crystal, symmetry, case, experiment, theory, remark, result
KTaAs2, I-42d, "+1.6% biaxial strain in the (001) plane, other dimensions held", -, DFT (PBEsol), -, lowest optical phonon at the zone centre (negative if imaginary) 20.32 cm⁻¹
RbBa2TaO5, #71, "(010) plane strained biaxially by +1.6%, remaining dimensions unchanged", -, r2SCAN meta-GGA, -, lowest optical phonon at the zone centre (negative if imaginary) -72.19 cm⁻¹; mean electronic relative permittivity 3.815; long-wavelength refractive index (mean over directions) 1.953
CuIn4AlS8, #111, at the lattice parameters of CuIn4AlSe8, -, r2SCAN meta-GGA, -, lowest optical phonon at the zone centre (negative if imaginary) 50.78 cm⁻¹
Co2Au2In3Sn, #25, -, -, PET-OMat-S (machine-learned potential), -, lowest optical phonon at the zone centre (negative if imaginary) 17.76 cm⁻¹
BaLaCuS3, #63, -, -, MACE-MPA-0 (machine-learned potential), -, lowest optical phonon at the zone centre (negative if imaginary) 51.08 cm⁻¹
periclase (MgO), -, under +4.5% shear between [001] and [110], "unstrained MgO (Fm-3m): electronic permittivity = 2.944 (single crystal, 300 K), refractive index = 1.7 (approximate)", r²SCAN+D3(BJ), -, lowest optical phonon at the zone centre (negative if imaginary) 409.5 cm⁻¹; mean electronic relative permittivity 2.989; long-wavelength refractive index (mean over directions) 1.729
Hg4SiGe3Te4, #156, "(0001) plane strained biaxially by -2.25%, remaining dimensions unchanged", -, r2SCAN meta-GGA, -, lowest optical phonon at the zone centre (negative if imaginary) 39.74 cm⁻¹
tetragonal HfO2, -, -, "HfO2 (monoclinic, P21/c): thermal conductivity = 1.14 W/(m K)", r2SCAN meta-GGA, -, lowest optical phonon at the zone centre (negative if imaginary) 68.50 cm⁻¹; lattice thermal conductivity along the c axis at 300 K 3.756 W/(m K)
InS, #58, -, -, r2SCAN meta-GGA, -, lowest optical phonon at the zone centre (negative if imaginary) 41.43 cm⁻¹; mean electronic relative permittivity 7.828; long-wavelength refractive index (mean over directions) 2.798
ordered Sc0.25In0.75N, #215, -, -, HSE06 hybrid DFT, -, lowest optical phonon at the zone centre (negative if imaginary) 123.7 cm⁻¹
Mg2LuSbO6, #146, -, -, DFT (PBEsol), -, lowest optical phonon at the zone centre (negative if imaginary) 150.5 cm⁻¹; mean electronic relative permittivity 3.861; long-wavelength refractive index (mean over directions) 1.965; birefringence (extraordinary less ordinary index) -0.022
BeCdZnTe2Se, C2, -, -, DFT (PBEsol), -, lowest optical phonon at the zone centre (negative if imaginary) 43.42 cm⁻¹
Ru2CuAl, Pmmm, -, -, MACE-MPA-0 (machine-learned potential), -, lowest optical phonon at the zone centre (negative if imaginary) 131.7 cm⁻¹
ordered InAs0.25Sb0.75, #25, -, -, r2SCAN meta-GGA, -, lowest optical phonon at the zone centre (negative if imaginary) 39.98 cm⁻¹
AgCu6Ge, #187, -, -, SevenNet-l3i5 (machine-learned potential), -, lowest optical phonon at the zone centre (negative if imaginary) 71.74 cm⁻¹
In3PAs2, #25, -, -, GFN1-xTB (tight binding), -, lowest optical phonon at the zone centre (negative if imaginary) 14.24 cm⁻¹
Pb2LaTaO6, #148, -, -, HSE06 hybrid DFT, -, lowest optical phonon at the zone centre (negative if imaginary) 32.51 cm⁻¹
BaYAuTe3, #11, -, -, PET-OMAD-S (machine-learned potential), -, lowest optical phonon at the zone centre (negative if imaginary) 31.74 cm⁻¹
ScPdCuGe2, #119, -, -, HSE06 hybrid DFT, -, lowest optical phonon at the zone centre (negative if imaginary) 98.28 cm⁻¹
Na2LiTlI4, Cmmm, +1% biaxial strain in the (010) plane, -, r2SCAN meta-GGA, -, lowest optical phonon at the zone centre (negative if imaginary) 33.26 cm⁻¹; mean electronic relative permittivity 3.850; long-wavelength refractive index (mean over directions) 1.962
CsMgAgS2, #67, -3% (010) biaxial strain, -, HSE06 hybrid DFT, -, lowest optical phonon at the zone centre (negative if imaginary) 28.72 cm⁻¹
Cu2MoBr6, #148, -, -, r²SCAN+rVV10, -, lowest optical phonon at the zone centre (negative if imaginary) 45.90 cm⁻¹
B2NP, #115, -, -, vdW-DF3-opt2, -, lowest optical phonon at the zone centre (negative if imaginary) 409.1 cm⁻¹
ScHfTi2P2, #107, -, -, DFT (PBEsol), -, lowest optical phonon at the zone centre (negative if imaginary) 144.3 cm⁻¹; resistivity from phonons at 300 K (in the basal plane) 24.04 μΩ cm; resistivity from phonons at 300 K (along c) 58.80 μΩ cm; electron-phonon coupling constant λ 0.430; electrons' mean free path at 300 K 4.939 nm
TiIn, #123, at the lattice parameters of MnIn, -, MACE-MPA-0 (machine-learned potential), -, lowest optical phonon at the zone centre (negative if imaginary) 187.4 cm⁻¹
TaSe2, P-6m2, -1% biaxial strain in the (0001) plane, -, rVV10, -, lowest optical phonon at the zone centre (negative if imaginary) 14.05 cm⁻¹
Zn2LaInSi, #107, -, -, PET-OMat-S (machine-learned potential), -, lowest optical phonon at the zone centre (negative if imaginary) 32.60 cm⁻¹
Zn2SnSiAs4, #121, "(001) plane strained biaxially by +1.6%, remaining dimensions unchanged", -, r2SCAN meta-GGA, -, lowest optical phonon at the zone centre (negative if imaginary) 73.56 cm⁻¹
BiSc2AlN4, #47, -, -, SevenNet-0 (machine-learned potential), -, lowest optical phonon at the zone centre (negative if imaginary) -298.5 cm⁻¹
Ta3Nb2Ag, #123, -, -, SevenNet-l3i5 (machine-learned potential), doubtful: it relaxed to a cell whose proportions differ from the given one's by over 8%, lowest optical phonon at the zone centre (negative if imaginary) 66.07 cm⁻¹
SrCaZrPbO6, R3, -0.8% uniaxial strain along [1-100], -, DFT (PBEsol), -, lowest optical phonon at the zone centre (negative if imaginary) 107.6 cm⁻¹; mean electronic relative permittivity 5.050; long-wavelength refractive index (mean over directions) 2.247
Cu2HgSnSe2Te2, #42, -0.5% axial strain in the [010] direction, -, SevenNet-0 (machine-learned potential), -, lowest optical phonon at the zone centre (negative if imaginary) 31.31 cm⁻¹